Computed values

Q: What does HSE06 give for SrCaAgMg (space group Cm)?
A: The density of states within about 0.4 eV of the Fermi level is 0.622 states/eV per atom.

Task: estimate the HSE06 result for Ta incorporated on the Al sublattice in YAG (Y3Al5O12) (16a (0, 0, 0)).
Answer: emission width at 300 K (hole capture at charge +1) 0.76 eV

Task: estimate the r2SCAN+U result for Fe2O2(TeO3) (space group P21/c).
Answer: elastic constant (C11) 197 GPa, elastic constant (C12) 59.9 GPa, elastic constant (C13) 68.6 GPa, elastic constant (C22) 166 GPa, elastic constant (C23) 51.3 GPa and elastic constant (C33) 208 GPa

Task: estimate the r2SCAN result for Ca3Au2Ge4 (space group C2/m).
Answer: states at the Fermi level per eV per atom of its element (Ca 3d) 0.37, states at the Fermi level per eV per atom of its element (Au 5d) 0.097, states at the Fermi level per eV per atom of its element (Ge 4s) 0.026 and states at the Fermi level per eV per atom of its element (Ge 4p) 0.46

Task: estimate the r2SCAN result for Sc8Co2Ru (space group C2/m).
Answer: plasma frequency 2.28 eV, rms Fermi velocity 1.94 ×10⁵ m/s, resistivity times mean free path 19.9 ×10⁻¹⁶ Ω m², lowest plasma frequency 1.48 eV, highest plasma frequency 2.83 eV and resistivity times mean free path along best axis 12.8 ×10⁻¹⁶ Ω m²

Task: estimate the r2SCAN result for InHf2(PO4)3 (space group R-3c) (300 K).
Answer: lattice thermal conductivity (a) 0.94 W/(m K), lattice thermal conductivity (b) 0.94 W/(m K) and lattice thermal conductivity (c) 1.1 W/(m K)

Task: estimate the r2SCAN+rVV10 result for a (120) slab of Ba(OH)2·H2O (space group Pmc21) (top layer H, then H and Ba, from the bulk band edges).
Answer: surface electron affinity 0.28 eV

Task: estimate the r2SCAN+rVV10 result for non-crystalline (La2O3)0.399(TiO2)0.601 (remark: a learned potential made the glass).
Answer: harmonic heat capacity (100 K) 0.189 J/(g K), harmonic heat capacity (150 K) 0.277 J/(g K), harmonic heat capacity (200 K) 0.341 J/(g K), harmonic heat capacity (250 K) 0.387 J/(g K), harmonic heat capacity (300 K) 0.419 J/(g K) and harmonic heat capacity (400 K) 0.460 J/(g K)

Task: estimate the r2SCAN result for Hf3Zr2As2 (space group C2/m).
Answer: volume 20.2 Å³/atom

Q: What does r2SCAN+rVV10 with HSE06 band edges give for Zn on Si's site in stannite Cu2ZnSiTe4 (space group I-42m) (in the growth that favours it most) (remark: further charges may be stable)?
A: The formation energy with Fermi level at valence band top (charge 0) is 1.13 eV and the formation energy with Fermi level at valence band top (charge -2) is 1.59 eV.

Q: What does r2SCAN+rVV10 give for CaAl2Br8 (space group C2/c)?
A: The mean Bader charge (Ca) is 1.57 e, the mean Bader charge (Al) is 2.36 e and the mean Bader charge (Br) is -0.79 e.

Q: What does r2SCAN with HSE06 band edges give for a missing Sn atom in Au3SnP7 (space group P21/m) (in the growth environment that most promotes this defect) (remark: further charges may be stable)?
A: The formation energy with Fermi level in mid gap is 2.78 eV.

Task: estimate the r2SCAN with HSE06 band edges result for Ca on In's site in Ca3InP3 (space group Pnma) (in the growth that favours it most) (remark: further charges may be stable).
Answer: formation energy with Fermi level in mid gap 0.53 eV

Task: estimate the r2SCAN result for Sc12Ni6P (space group Im-3).
Answer: states at the Fermi level per eV per atom of its element (Sc 3d) 0.97, states at the Fermi level per eV per atom of its element (Ni 3d) 0.34 and states at the Fermi level per eV per atom of its element (P 3p) 0.11

Task: estimate the r2SCAN result for Th2Ni4ZnSi3 (space group P-4m2).
Answer: states at Fermi level with spin-orbit coupling 0.62 per eV per atom

Task: estimate the rev-vdW-DF2 result for HfTa2Te6 (space group C2/m).
Answer: volume 27.5 Å³/atom